Calculated properties

Pd2YCa (space group P4/mmm) was studied in r2SCAN meta-GGA, where its Pd-site V_zz equals -0.74 ×10²¹ V/m², its (V_xx − V_yy)/V_zz at the Pd site equals 0.00, its Pd quadrupolar coupling constant C_Q (absolute value) equals 11.8 MHz and its highest Pd NQR frequency equals 3.54 MHz.